Simulation summary

Ga3BNP3 (space group Amm2, orthorhombic)
functional: DFT-PBEsol
remark: doubtful
elastic Debye temperature: 549.8 K

TiVC (space group R3m, rhombohedral)
functional: DFT-PBEsol
elastic Debye temperature: 439.5 K

NbTiCN (space group P3m1, trigonal)
functional: DFT-PBEsol
elastic Debye temperature: 642.8 K

PtAu (space group P4/mmm)
functional: DFT-PBEsol
elastic Debye temperature: 193.6 K

w-InN, -3% biaxial strain in the (0001) plane
functional: DFT-PBEsol
elastic Debye temperature: 366.1 K
measured: unstrained InN (P63mc): Debye temperature 660 K (calorimetric, fit over narrow temperature range, heat capacity Debye fit)

AgCuRu (space group P3m1, trigonal)
functional: DFT-PBEsol
elastic Debye temperature: 333.3 K

AuCuSn2 (space group P-3m1, trigonal)
functional: DFT (r2SCAN)
elastic Debye temperature: 218.3 K

NbRh3 (space group Pm-3m, cubic)
functional: DFT-PBEsol
elastic Debye temperature: 511.7 K

ordered MoAs0.5P0.5 (space group P-6m2, hexagonal)
functional: DFT-PBEsol
elastic Debye temperature: 530.8 K

Mg3As2 (space group C2/m, monoclinic)
functional: DFT-PBEsol
elastic Debye temperature: 327.4 K

LaYCu2O4 (space group P2/m, monoclinic)
functional: MACE-MPA-0 (machine-learned potential)
elastic Debye temperature: 343.9 K

TiWN2 (space group P-6m2, hexagonal)
functional: DFT-PBEsol
elastic Debye temperature: 723.8 K

GaBAs2 (space group P-4m2, tetragonal)
functional: DFT-PBEsol
elastic Debye temperature: 446.0 K

ZrCO4 (space group I41/amd)
functional: DFT (LDA)
elastic Debye temperature: 773.2 K

SrCa2NBi (space group P4/mmm, tetragonal)
functional: PET-OMAD-S (machine-learned potential)
elastic Debye temperature: 328.3 K

TiRu2Ga (space group P4/mmm, tetragonal)
functional: DFT-PBEsol
elastic Debye temperature: 445.6 K